Simulation summary

Compound & Symmetry & Case & Functional & Remark & Substitution energy [eV] \\
\hline
Cs2TaBr2I4 & C2/m, No. 12 & Ba at the Cs position, substitution level 1/8 & vdW-DF2 & doubtful: it includes the strain energy of another functional's geometry & -0.55 \\
Hf3Zr3NbN8 & R-3m & V substituting for Zr, 1 in 6 & DFT (r2SCAN) & doubtful & 1.61 \\
TaMo3Se7Te & P1, No. 1 & P at the Se position (site 1 of 7), substitution level 1/14 & GAM & doubtful: it includes the strain energy of another functional's geometry & 1.03 \\
L12 TaIr3 & Pm-3m, No. 221 & Mn at the Ta position, substitution level 1/8 & DFT (PBEsol) & doubtful & 2.51 \\
Nb4VN5 & P-6m2, No. 187 & C at the N position (site 2 of 3), substitution level 1/20 & r²SCAN+D3(BJ) & - & 2.01 \\
Sr2Rh4AgSb3 & P-4m2, No. 115 & Au at the Rh position (site 1 of 3), substitution level 1/16 & BEEF-vdW & doubtful: it includes the strain energy of another functional's geometry & 0.93 \\
Ru3Rh & P63/mmc, No. 194 & Mn at the Ru position, substitution level 1/18 & hybrid DFT (HSE06) & - & -0.32 \\
Al4PAs3 & P3m1, No. 156 & Se at the As position (site 2 of 3), substitution level 1/12 & vdW-DF3-opt1 & - & 0.53 \\
CdHg6SeTe6 & Imm2, No. 44 & Tl at the Hg position (site 1 of 3), substitution level 1/12 & r²SCAN+SOC & doubtful: it includes the strain energy of another functional's geometry & 0.56 \\
Cd2Hg4ZnTe7 & Cm, No. 8 & I at the Te position (site 4 of 7), substitution level 1/21 & hybrid DFT (HSE06) & doubtful & 0.90 \\
In2Ga5P3Sb4 & P1 & Si substituting for Ga (site 3 of 5), 1 in 15 & PET-OMat-S (machine-learned potential) & - & 0.92 \\
Cs2PbZn2S4 & C2/m & Te substituting for S (3-fold site), 1 in 12 & MACE-MPA-0 (machine-learned potential) & - & 0.50 \\
Zr3C2S & P63/mmc, No. 194 & Si at the C position, substitution level 1/16 & DFT (r2SCAN) & - & 2.52 \\
4Hb-TaSe2 & P63/mmc, No. 194 & Re at the Ta position (site 2 of 2), substitution level 1/12 & r²SCAN+D3(BJ) & - & 1.18 \\
ZnAl2Te4 & P-42m, No. 111 & In at the Al position, substitution level 1/8 & hybrid DFT (HSE06) & - & 0.33 \\
YCu2BiO2Se2 & P4mm & P substituting for Se (site 1 of 2), 1 in 8 & r²SCAN+D3(BJ) & - & 1.09 \\
In4PAsSb2 & P3m1, No. 156 & Se at the As position, substitution level 1/4 & r²SCAN+rVV10 & - & -0.02 \\
Ba2Se3S & P1, No. 1 & As at the Se position (site 2 of 3), substitution level 1/18 & DFT (r2SCAN) & - & 1.29 \\
Hf7ZrN8 & P-1, No. 2 & S at the N position (site 3 of 4), substitution level 1/16 & DFT (r2SCAN) & doubtful & 2.69 \\
stannite-type Cu2ZnGeS4 & - & Pt at the Ge position, substitution level 1/4 & DFT (PBEsol) & - & 1.69 \\
Ag2HgGeS3Te & Cm, No. 8 & Bi at the Te position, substitution level 1/4 & r²SCAN+D3(BJ) & doubtful: it includes the strain energy of another functional's geometry & 0.92 \\
VS & P-6m2 & Ti substituting for V, 1 in 18 & r²SCAN+D3(BJ)-ATM+SOC & - & -1.13 \\
FeAl6 & Cmcm, No. 63 & Ge at the Al position (site 2 of 3), substitution level 1/24 & BEEF-vdW & doubtful: it includes the strain energy of another functional's geometry & 0.70 \\
Cu2ZnSnSe4 & I-42m & Ir substituting for Sn, 1 in 4 & MACE-MPA-0 (machine-learned potential) & - & 2.03 \\